First-principles data

orthorhombic In2Pt8Pd in Immm by r2SCAN meta-GGA → colour CIELAB (L*) 85, colour CIELAB (a*) 0.00, colour CIELAB (b*) 4, colour CIELAB (C*) 4
tetragonal FeW4V5 in P4/mmm by r2SCAN meta-GGA → colour CIELAB (L*) 80, colour CIELAB (a*) 1, colour CIELAB (b*) 3, colour CIELAB (C*) 3
Cu5Au4Al in P-1 by r2SCAN meta-GGA → colour CIELAB (L*) 84, colour CIELAB (a*) 6, colour CIELAB (b*) 13, colour CIELAB (C*) 14
rhombohedral GaCr2V4 in R-3m by r2SCAN meta-GGA → colour CIELAB (L*) 79, colour CIELAB (a*) -2, colour CIELAB (b*) 0.00, colour CIELAB (C*) 2
tetragonal SnGa4Pd3Sr2 in P-4m2 by r2SCAN meta-GGA → colour CIELAB (L*) 83, colour CIELAB (a*) -4, colour CIELAB (b*) 9, colour CIELAB (C*) 10
rhombohedral SnRh3Ba2 in R-3m by r2SCAN meta-GGA → colour CIELAB (L*) 77, colour CIELAB (a*) 2, colour CIELAB (b*) 8, colour CIELAB (C*) 8
tetragonal FeMn4V3 in P4/mmm by r2SCAN meta-GGA → colour CIELAB (L*) 74, colour CIELAB (a*) 0.00, colour CIELAB (b*) -3, colour CIELAB (C*) 3
monoclinic Ti3C2 in C2/m by r2SCAN meta-GGA → colour CIELAB (L*) 72, colour CIELAB (a*) 2, colour CIELAB (b*) 3, colour CIELAB (C*) 3
hexagonal Hg2Yb in P6/mmm by r2SCAN meta-GGA → colour CIELAB (L*) 86, colour CIELAB (a*) -4, colour CIELAB (b*) 15, colour CIELAB (C*) 15
tetragonal ordered Sr0.5Ca0.5Mg0.5Zn0.5 in P4mm by r2SCAN meta-GGA → colour CIELAB (L*) 82, colour CIELAB (a*) -3, colour CIELAB (b*) 0.00, colour CIELAB (C*) 3
trigonal Cu2YLaGe2 in P-3m1 by r2SCAN meta-GGA → colour CIELAB (L*) 73, colour CIELAB (a*) 5, colour CIELAB (b*) 9, colour CIELAB (C*) 11
tetragonal La4CaTe5 in I4/m by r²SCAN+rVV10 → colour CIELAB (L*) 45, colour CIELAB (a*) 15, colour CIELAB (b*) -1, colour CIELAB (C*) 15
Mg2IrAu in P4/mmm by r2SCAN meta-GGA → colour CIELAB (L*) 85, colour CIELAB (a*) 3, colour CIELAB (b*) 11, colour CIELAB (C*) 12
monoclinic GaIn2La2 in C2/m by r2SCAN meta-GGA → colour CIELAB (L*) 76, colour CIELAB (a*) -1, colour CIELAB (b*) 1, colour CIELAB (C*) 2
hexagonal Ru6CaP4 in P-6m2 by r2SCAN meta-GGA → colour CIELAB (L*) 76, colour CIELAB (a*) 1, colour CIELAB (b*) 4, colour CIELAB (C*) 4
monoclinic Bi8Pt3Co in P2/m by r²SCAN+rVV10 → colour CIELAB (L*) 83, colour CIELAB (a*) -1, colour CIELAB (b*) -2, colour CIELAB (C*) 2
orthorhombic AuPd3Mg2 in Cmmm by r2SCAN meta-GGA → colour CIELAB (L*) 80, colour CIELAB (a*) 2, colour CIELAB (b*) 3, colour CIELAB (C*) 4
orthorhombic Au5Sr6Sb in Immm by r2SCAN meta-GGA → colour CIELAB (L*) 74, colour CIELAB (a*) -7, colour CIELAB (b*) 16, colour CIELAB (C*) 18
La4Ir3 in R-3m by r2SCAN meta-GGA → colour CIELAB (L*) 76, colour CIELAB (a*) 0.00, colour CIELAB (b*) 2, colour CIELAB (C*) 2
tetragonal Ir5Rh2Cr in I4/mmm by r2SCAN meta-GGA → colour CIELAB (L*) 89, colour CIELAB (a*) 0.00, colour CIELAB (b*) 1, colour CIELAB (C*) 1
trigonal Cu2EuBaSb2 in P-3m1 by r²SCAN+rVV10 → colour CIELAB (L*) 76, colour CIELAB (a*) -4, colour CIELAB (b*) 9, colour CIELAB (C*) 10
monoclinic Ag2K2TeSe4 in C2/m by r²SCAN+rVV10 → colour CIELAB (L*) 72, colour CIELAB (a*) -3, colour CIELAB (b*) -1, colour CIELAB (C*) 3
monoclinic Pt3As2 in C2/c by r2SCAN meta-GGA → colour CIELAB (L*) 79, colour CIELAB (a*) 1, colour CIELAB (b*) 1, colour CIELAB (C*) 2
tetragonal In6Ni4Ca in I-42m by r2SCAN meta-GGA → colour CIELAB (L*) 80, colour CIELAB (a*) 0.00, colour CIELAB (b*) -1, colour CIELAB (C*) 1
rhombohedral TaCaAs2 in R-3m by r2SCAN meta-GGA → colour CIELAB (L*) 64, colour CIELAB (a*) 9, colour CIELAB (b*) 1, colour CIELAB (C*) 9
Y2ZnSb in Amm2 by r²SCAN+rVV10 → colour CIELAB (L*) 67, colour CIELAB (a*) 4, colour CIELAB (b*) -2, colour CIELAB (C*) 5
cubic SnAgPt2 in Fm-3m by r2SCAN meta-GGA → colour CIELAB (L*) 74, colour CIELAB (a*) 3, colour CIELAB (b*) 15, colour CIELAB (C*) 15
Mg8Ni2In in C2/m by r2SCAN meta-GGA → colour CIELAB (L*) 89, colour CIELAB (a*) 0.00, colour CIELAB (b*) -1, colour CIELAB (C*) 1
orthorhombic Au2CaP4 in Fddd by r2SCAN meta-GGA → colour CIELAB (L*) 69, colour CIELAB (a*) -1, colour CIELAB (b*) 2, colour CIELAB (C*) 2
tetragonal Pd2RuYB in P4/mmm by r2SCAN meta-GGA → colour CIELAB (L*) 79, colour CIELAB (a*) -3, colour CIELAB (b*) 2, colour CIELAB (C*) 3
orthorhombic Si2Te in Cmcm by r²SCAN+rVV10 → colour CIELAB (L*) 65, colour CIELAB (a*) -1, colour CIELAB (b*) -4, colour CIELAB (C*) 4
tetragonal Zn2AgCo in P4/mmm by r2SCAN meta-GGA → colour CIELAB (L*) 84, colour CIELAB (a*) -2, colour CIELAB (b*) 10, colour CIELAB (C*) 10